DFT results

- HfRu2B2 [I4/mmm, No. 139]: DFT-PBEsol lowest optical phonon frequency at Γ (imaginary shown as negative) 123.1 cm⁻¹
- Li3SbS4 [P-43m], -0.5% biaxial strain in the (001) plane: DFT-PBEsol lowest optical phonon frequency at Γ (imaginary shown as negative) 113.1 cm⁻¹
- ScRhAu2 [P4/mmm, No. 123], uniaxial [110] strain of +1.5%: DFT-PBEsol lowest optical phonon frequency at Γ (imaginary shown as negative) 99.11 cm⁻¹
- Al4As3Sb [Pmm2]: PET-OMAD-S (machine-learned potential) lowest optical phonon frequency at Γ (imaginary shown as negative) 66.10 cm⁻¹, orientation-averaged phonon thermal conductivity at 300 K 34.57 W/(m K), Tr(κL)/3 at 300 K with zero isotopic mass variance 34.91 W/(m K)
- CdHg2Zn3S6 [P3m1, No. 156]: DFT-r2SCAN lowest optical phonon frequency at Γ (imaginary shown as negative) 16.98 cm⁻¹, 300 K lattice thermal conductivity (LTC) transverse to the c axis 1.682 W/(m K)
- FeNbF6 [Fm-3m, No. 225], biaxial ε∥ = -1%, (001) plane: DFT-r2SCAN (remark: doubtful: the run may have ended in a false, metastable or unconverged electronic or spin state) lowest optical phonon frequency at Γ (imaginary shown as negative) -97.81 cm⁻¹
- ZrTa2MoB4 [Pmm2, No. 25]: DFT-PBEsol lowest optical phonon frequency at Γ (imaginary shown as negative) 125.8 cm⁻¹, electron-phonon coupling constant λ 0.236, mean free path of electrons at 300 K 13.06 nm
- MgPt6Pd [Fm-3m, No. 225]: DFT-HSE06 lowest optical phonon frequency at Γ (imaginary shown as negative) 94.40 cm⁻¹
- Sn3S4Se2 [C2/m]: SevenNet-l3i5+D3(BJ) (machine-learned potential) lowest optical phonon frequency at Γ (imaginary shown as negative) 51.66 cm⁻¹
- laitakarite (Bi4Se3), uniaxial [1-100] strain of -3%: rVV10 lowest optical phonon frequency at Γ (imaginary shown as negative) 24.79 cm⁻¹
- ZrGeO4 [I41/a, No. 88], biaxial ε∥ = -1.5%, (001) plane: DFT-PBEsol lowest optical phonon frequency at Γ (imaginary shown as negative) 158.1 cm⁻¹
- TiNi4S4 [I-42m, No. 121]: DFT-PBEsol lowest optical phonon frequency at Γ (imaginary shown as negative) 85.81 cm⁻¹
- Sc2Ru3Sn [Cmmm, No. 65]: DFT-PBEsol lowest optical phonon frequency at Γ (imaginary shown as negative) 108.8 cm⁻¹, electron-phonon coupling constant λ 0.255, mean free path of electrons at 300 K 10.28 nm
- Rb2CdZnAs2 [P-6m2, No. 187]: PET-MAD-S 1.6+D3(BJ) (machine-learned potential) lowest optical phonon frequency at Γ (imaginary shown as negative) 46.26 cm⁻¹
- GaAl3N4 [C2/m, No. 12]: DFT-PBEsol lowest optical phonon frequency at Γ (imaginary shown as negative) 192.7 cm⁻¹, orientation-averaged phonon thermal conductivity at 300 K 24.28 W/(m K), Tr(κL)/3 at 300 K with zero isotopic mass variance 24.44 W/(m K)
- Hg2AsI2 [P-1, No. 2]: rVV10 lowest optical phonon frequency at Γ (imaginary shown as negative) 24.71 cm⁻¹
- CaCuPtSi2 [I-4m2, No. 119], +2.4% biaxial strain in (001), no Poisson relaxation: DFT-PBEsol lowest optical phonon frequency at Γ (imaginary shown as negative) 75.83 cm⁻¹
- W3Fe5 [P4/mmm], at 4.5 GPa: EAM (force field) lowest optical phonon frequency at Γ (imaginary shown as negative) 78.48 cm⁻¹
- CsAgS [P63/mmc, No. 194]: DFT (LDA) lowest optical phonon frequency at Γ (imaginary shown as negative) 50.40 cm⁻¹
- MgZr2Ti [P4/mmm, No. 123]: DFT-PBEsol lowest optical phonon frequency at Γ (imaginary shown as negative) 110.8 cm⁻¹
- In7P2As3Sb2 [R3m, No. 160], uniaxial [1-100] strain of -0.75%: DFT-PBEsol lowest optical phonon frequency at Γ (imaginary shown as negative) 21.89 cm⁻¹
- scheelite-type LuVO4 [I41/a, No. 88]: HSE12s lowest optical phonon frequency at Γ (imaginary shown as negative) 114.8 cm⁻¹
- CrB-type ZrSi, biaxial ε∥ = +3%, (010) plane: HISS lowest optical phonon frequency at Γ (imaginary shown as negative) 141.1 cm⁻¹
- In2AlGaS4 [I-42m]: DFT (LDA) lowest optical phonon frequency at Γ (imaginary shown as negative) -61.08 cm⁻¹